Calculated properties

Within r²SCAN, LiHf2Cl6 (P-31m) (at 2 GPa) is found to have a density of states within about 0.2 eV of the Fermi level of 0.766 states/eV per atom.

Within rVV10, VWSe2Te2 (P3m1) (on the lattice of TaWSe2Te2) is found to have a density of states within about 0.2 eV of the Fermi level of 0.252 states/eV per atom, a spin polarisation near the Fermi level of -58.64 % and a largest spin moment on one atom of 0.917 μB.

Ag2CuSn (Fm-3m) (at 4 GPa) was studied in HSE06, where its density of states within about 0.2 eV of the Fermi level equals 0.184 states/eV per atom and its mean Fermi velocity equals 14.79 10⁵ m/s.

Ta2CTe2 (R-3m) was studied in r2SCAN+D3(BJ), where its density of states within about 0.2 eV of the Fermi level equals 0.230 states/eV per atom.

Within LDA, Zn3Sb2 (C2/m) (+1.2% biaxial strain in the (010) plane) (remark: doubtful: the average over energy may be far from the value at the Fermi level itself, and can even change the other way) is found to have a density of states within about 0.2 eV of the Fermi level of 0.029 states/eV per atom.

Within r²SCAN, Mo4CuPt3 (Amm2) is found to have a density of states within about 0.2 eV of the Fermi level of 0.608 states/eV per atom.

LuAuGe (P63mc) was studied in r²SCAN (remark: doubtful: the average over energy may be far from the value at the Fermi level itself, and can even change the other way), where its density of states within about 0.2 eV of the Fermi level equals 0.192 states/eV per atom.

Within r²SCAN, MoPt (Amm2) is found to have a density of states within about 0.2 eV of the Fermi level of 0.665 states/eV per atom.

MgNi2Cu3 (P6/mmm) was studied in vdW-DF3-opt2, where its density of states within about 0.2 eV of the Fermi level equals 0.501 states/eV per atom.

Within LDA, the (11-20) surface of wurtzite MnTe (P63mc) (8.9 Å film) (remark: not the ground state) is found to have a density of states within about 0.2 eV of the Fermi level of 0.580 states/eV per atom, a spin polarisation near the Fermi level of -59.58 % and a largest spin moment on one atom of 4.242 μB.

Within HSE12s, a (110)-oriented surface of MgAg2Cu (Fm-3m) (11.1 Å film) is found to have a density of states within about 0.2 eV of the Fermi level of 0.284 states/eV per atom.

Zr4RuCu (P4/mmm) was studied in r²SCAN, where its density of states within about 0.2 eV of the Fermi level equals 0.677 states/eV per atom, its Drude plasma energy (mean over directions) equals 4.030 eV, its Drude plasma energy (in the basal plane) equals 4.548 eV, its Drude plasma energy (along c) equals 2.710 eV, its resistivity times mean free path, ρλ (mean over directions) equals 13.96 10⁻¹⁶ Ω m² and its resistivity times mean free path, ρλ (in the basal plane) equals 10.85 10⁻¹⁶ Ω m².